Calculated properties

ordered NiGe0.5Si0.5 (No. 59) / r²SCAN / formation energy from the elements: -0.26 eV atom⁻¹
Mg4Ca3 (No. 139) / PET-MAD-S 1.6 (machine-learned potential) / formation energy from the elements: -0.04 eV atom⁻¹
PtCa2As2 (No. 12) / r²SCAN / formation energy from the elements: -1.13 eV atom⁻¹
TiNa2K3F9 (No. 164) / r²SCAN / formation energy from the elements: -3.26 eV atom⁻¹
AlAsSe (No. 11) / TM (remark: doubtful: it includes the strain energy of another functional's geometry) / formation energy from the elements: -0.50 eV atom⁻¹
PtTe5 (C2/m) / r²SCAN+rVV10 / formation energy from the elements: -0.15 eV atom⁻¹
SnCa2GeTe4 (No. 65) / r²SCAN+rVV10 / formation energy from the elements: -1.01 eV atom⁻¹
Co2MoTi3 (No. 164) / r²SCAN / formation energy from the elements: -0.28 eV atom⁻¹